{"formula": "W3Nb4", "sg": "Cm, No. 8", "xc": "r2SCAN", "L* (CIELAB colour)": 80, "redness (a*)": 1, "b* value": 2, "C* (CIELAB color)": 2}
{"formula": "CaMn2SnO6", "sg": "R3", "xc": "r2SCAN+U", "in-plane (ab) electron effective mass [mₑ]": 2.4, "conduction-band effective mass along c [mₑ]": 1.5}
{"formula": "Y6As2PTe3", "sg": "C2/m, No. 12", "xc": "r2SCAN+rVV10", "minimum yttrium–phosphorus bond distance d_min [Å]": 2.77, "minimum yttrium–arsenic bond distance d_min [Å]": 2.85, "minimum yttrium–tellurium bond distance d_min [Å]": 3.10}
{"formula": "NiCoTi4", "sg": "F-43m, No. 216", "xc": "r2SCAN", "formation energy from the elements [eV atom⁻¹]": -0.26}
{"formula": "Sn2WTa3Hf2", "sg": "Pm, No. 6", "xc": "r2SCAN", "remark": "doubtful: it includes the strain energy of another functional's geometry", "mixing energy relative to HfW2Sn and HfTa2Sn in the P21/m structure [meV/atom]": -27.85}
{"formula": "monoclinic MnNiLa2O6", "case": "600 K", "xc": "r2SCAN+U", "median heat-carrier MFP [nm]": 11, "median vg of heat-carrying phonons [km s⁻¹]": 2.8, "median relaxation time τ of the heat carriers [ps]": 3.4}
{"formula": "BaFe2P2O8", "sg": "P1, No. 1", "case": "300 K", "xc": "r2SCAN+U", "cubic-to-harmonic force ratio in percent at classical thermal displacements": 14, "% of heat-carrying phonon scattering from 4ph processes": 7, "percentage of lattice thermal conductivity from wave-like tunnelling": 10}
{"formula": "Cr2ScRbO8", "sg": "Pnma, No. 62", "xc": "r2SCAN", "electron effective mass me* along the b direction [mₑ]": 2.7, "conduction-band effective mass along c [mₑ]": 3.2}